r²SCAN run on YAl2AsSe6 [P1] finished: high-frequency dielectric constant ε_∞ (r2SCAN) = 6.18
GGA-PBE run on cubic CaO4S [F-43m, cubic], -0.5% uniaxial strain along [001] (remark: doubtful: differences from other cells or methods may come from unequal k-meshes, smearings or other settings) finished: softest optical mode frequency at q = 0 (negative if unstable) = 18.03 cm⁻¹
LDA (VWN) run on A15 V3Sb [Pm-3n] finished: calculated electronic band gap = 0.00 eV; vs expt.: band gap 0 eV (A15, a metal, no gap)
r²SCAN run on hexagonal Be2N3Nb [P6_122, hexagonal] finished: volume = 9.6 Å^3/atom
HSE06 run on alpha-PbO2-type CaCl2 finished: calculated E_g (direct) = 7.17 eV; vs expt.: CaCl2 (Pnnm): band gap 10.5 eV (single crystal, XPS and quantum yield)
r²SCAN run on triclinic O8TiZr3 [P1, triclinic] (remark: without LO-TO splitting) finished: highest phonon wavenumber at q = 0 (without LO–TO splitting) = 770 cm⁻¹
r²SCAN run on W6Co6As [R-3m] finished: E_f = 0.04 eV/atom
HSEsol run on rhombohedral Cd3K2RbSb3 [R32, rhombohedral] finished: E_f = -0.43 eV/atom
PET-OMAD-S (machine-learned potential) run on C [Fd-3m], at 9 GPa finished: VRH shear modulus G = 486.6 GPa, Young's modulus E in the Hill approximation = 1079 GPa, C11 = 1008 GPa, C12 = 186.3 GPa, C44 = 544.8 GPa, polycrystalline Poisson's ratio ν (Hill average) = 0.109; vs expt.: C (cubic, Fd-3m) at ambient pressure: C12 125.2 GPa (298 K); C (diamond, Fd-3m) at ambient pressure: shear modulus 535.7 GPa, Young's modulus 1140 GPa (approximate), C11 1076 GPa (single crystal, 293 K, ultrasonic), C44 577.4 GPa (single crystal, Brillouin scattering), Poisson's ratio 0.07 (298 K)
MACE-MPA-0 (machine-learned potential) run on Nb2MoCN2 [P-6m2] (remark: without LO-TO splitting) finished: highest phonon wavenumber at q = 0 (without LO–TO splitting) = 602 cm⁻¹
r²SCAN run on rhombohedral C2FeO6Rb [R-3, rhombohedral] finished: total magnetic moment per atom = 0.00 μB/atom
WC run on PdAs2 [Pa-3] finished: electronic density of states near the Fermi level (within about 0.4 eV) = 0.262 states/eV per atom